First-principles data

Compound  Symmetry  Functional  Result
ScBaO3  Pm-3m, cubic  DFT-r2SCAN  unit cell volume 72.82 Å³; number of formula units Z 1; volume per atom 14.56 Å³
AlZn3Pt2  Fd-3m, cubic  DFT-r2SCAN  unit cell volume 1468 Å³; number of atoms in the cell 96
Al5N4As  Imm2, orthorhombic  DFT-PBEsol  volume of the unit cell (20 atoms) 242.9 Å³
rhombohedral NbLiO3  R3c, rhombohedral  PET-OMat-S+D3(BJ) (machine-learned potential)  conventional cell volume (hexagonal axes, 30 atoms) 321.5 Å³
In2SeS  R3m  DFT (LDA)  unit cell volume (hexagonal axes) 313.7 Å³; number of formula units Z 3
Pd  Fm-3m  DFT-PBE  volume of the conventional unit cell (4 atoms) 60.82 Å³; volume per atom 15.21 Å³
W2Fe3V3Zr2Hf2  R3m, rhombohedral  DFT-PBEsol  volume of the conventional unit cell (hexagonal axes, Z = 6) 1112 Å³
CaSrF4  P4/mmm, tetragonal  r2SCAN+rVV10  volume of the conventional unit cell (6 atoms) 87.54 Å³; volume per atom 14.59 Å³
Hg4Te3S  P-4m2, tetragonal  r2SCAN+rVV10  conventional cell volume (8 atoms) 258.3 Å³
InScS3  P2_1/m, monoclinic  HSE06+D3  conventional cell volume 247.2 Å³; number of atoms in the cell 10; volume per atom 24.72 Å³
C3H5N7O7  Pc, monoclinic  r2SCAN+rVV10  volume of the conventional unit cell 422.0 Å³; number of atoms in the cell 44
Cu3Ru  P-6m2, hexagonal  DFT-HSE06  volume of the unit cell 49.94 Å³; number of atoms in the cell 4
ZnErTlS3  Cmcm, orthorhombic  r2SCAN+rVV10  volume of the conventional unit cell 566.9 Å³; number of atoms in the cell 24
CSn3O8  R3m  SevenNet-l3i5+D3(BJ) (machine-learned potential)  conventional cell volume (hexagonal axes) 829.1 Å³; number of atoms in the cell 36
Ru3PdGe4  Pm, monoclinic  PET-OMat-S (machine-learned potential)  volume of the conventional unit cell (Z = 1) 122.8 Å³
Hf3MoCo2Ge3  Amm2  SevenNet-0 (machine-learned potential)  unit cell volume 287.2 Å³; number of atoms in the cell 18
Y3GaO  Pnma  DFT-r2SCAN  volume of the conventional unit cell (Z = 4) 425.0 Å³
Zn3PbSe3Te  P3m1, trigonal  DFT-PBEsol  cell volume (Z = 1) 212.3 Å³
Ta2O5  Pmmn, orthorhombic  MACE-MPA-0 (machine-learned potential)  volume of the unit cell 198.8 Å³; number of atoms in the cell 14; volume per atom 14.20 Å³
La3BN8C3  P2/m, monoclinic  DFT-r2SCAN  cell volume V (Z = 1) 268.9 Å³
SrFeN2  P21/c  DFT-r2SCAN  unit cell volume (16 atoms) 227.0 Å³
TlAt  Cmcm, orthorhombic  HSE06+D3  volume of the conventional unit cell 307.9 Å³; number of formula units Z 4; volume per atom 38.49 Å³
CdAs2  I4122  PET-OMAD-S (machine-learned potential)  cell volume (Z = 4) 297.3 Å³; volume per atom 24.78 Å³
AcYTl2S4  P2/m, monoclinic  r2SCAN+rVV10  unit cell volume (Z = 1) 226.6 Å³; volume per atom 28.33 Å³